Simulation summary

Pt2CuZn in Fm-3m | PBEsol | longitudinal speed of sound in a polycrystal 4.366 km/s | transverse speed of sound in a polycrystal 2.019 km/s | elastic Debye temperature 284.2 K
CrCu2Pd in P4/mmm | PBEsol | longitudinal speed of sound in a polycrystal 5.164 km/s | transverse speed of sound in a polycrystal 2.596 km/s | elastic Debye temperature 369.6 K
Mg2Ta2O7 in Fd-3m | MACE-MPA-0 (machine-learned potential) | longitudinal speed of sound in a polycrystal 6.708 km/s | transverse speed of sound in a polycrystal 3.962 km/s | elastic Debye temperature 563.4 K
Au2Al2Se3S in P1 | PBEsol | longitudinal speed of sound in a polycrystal 3.820 km/s | transverse speed of sound in a polycrystal 1.943 km/s | elastic Debye temperature 236.1 K
Mg6SnO8 in Fm-3m | rigid-ion Morse (force field) | longitudinal speed of sound in a polycrystal 7.589 km/s | transverse speed of sound in a polycrystal 4.339 km/s | elastic Debye temperature 652.8 K
RhCu2Ag2 in C2/m | HSE06 | longitudinal speed of sound in a polycrystal 4.088 km/s | transverse speed of sound in a polycrystal 1.799 km/s | elastic Debye temperature 247.3 K
Ru4NiPt3P4 in P-43m | HSE06 | longitudinal speed of sound in a polycrystal 5.914 km/s | transverse speed of sound in a polycrystal 3.064 km/s | elastic Debye temperature 425.5 K
AlInGaBAs4 in Pm | PBEsol+D4 | longitudinal speed of sound in a polycrystal 5.122 km/s | transverse speed of sound in a polycrystal 2.900 km/s | elastic Debye temperature 348.2 K
CoPt3Cu2 in Pmm2 | PBEsol | longitudinal speed of sound in a polycrystal 4.476 km/s | transverse speed of sound in a polycrystal 2.111 km/s | elastic Debye temperature 298.6 K
Sn2GeSe2S in Cm | r2SCAN (remark: doubtful: it relaxed to a cell whose proportions differ from the given one's by over 8%) | longitudinal speed of sound in a polycrystal 2.893 km/s | transverse speed of sound in a polycrystal 1.653 km/s | elastic Debye temperature 184.2 K
V8NiPd2Pt in C2/m | PBEsol | longitudinal speed of sound in a polycrystal 5.721 km/s | transverse speed of sound in a polycrystal 2.547 km/s | elastic Debye temperature 362.3 K
BaCa3Ir2Ag2N2 in Fmmm | PBEsol | longitudinal speed of sound in a polycrystal 4.317 km/s | transverse speed of sound in a polycrystal 2.380 km/s | elastic Debye temperature 289.9 K
Sc2IrGa in Fm-3m | PET-OMAD-S (machine-learned potential) | longitudinal speed of sound in a polycrystal 4.714 km/s | transverse speed of sound in a polycrystal 2.389 km/s | elastic Debye temperature 309.4 K
FePd6Zn5 in C2/m | PBEsol | longitudinal speed of sound in a polycrystal 4.958 km/s | transverse speed of sound in a polycrystal 2.456 km/s | elastic Debye temperature 343.2 K
VPd5 in Cmmm | PBEsol | longitudinal speed of sound in a polycrystal 5.286 km/s | transverse speed of sound in a polycrystal 2.662 km/s | elastic Debye temperature 366.9 K
Ni3RhZr8 in P422 | HSE06 | longitudinal speed of sound in a polycrystal 4.370 km/s | transverse speed of sound in a polycrystal 1.267 km/s | elastic Debye temperature 162.4 K
MgZrCo4 in F-43m | rVV10 | longitudinal speed of sound in a polycrystal 5.684 km/s | transverse speed of sound in a polycrystal 2.929 km/s | elastic Debye temperature 409.6 K
LaGa2Cu3O6 in C2/m | PBEsol (remark: doubtful: it relaxed to a cell whose proportions differ from the given one's by over 8%) | longitudinal speed of sound in a polycrystal 5.663 km/s | transverse speed of sound in a polycrystal 2.692 km/s | elastic Debye temperature 385.3 K
Mg2GeSe4 in Fd-3m | PBEsol | longitudinal speed of sound in a polycrystal 4.421 km/s | transverse speed of sound in a polycrystal 2.209 km/s | elastic Debye temperature 260.1 K
Cr2TaNbC4 in P2/m | r2SCAN | longitudinal speed of sound in a polycrystal 7.801 km/s | transverse speed of sound in a polycrystal 4.777 km/s | elastic Debye temperature 724.1 K
SrMg6InGa in P4mm | HSE06 | longitudinal speed of sound in a polycrystal 4.625 km/s | transverse speed of sound in a polycrystal 2.617 km/s | elastic Debye temperature 296.6 K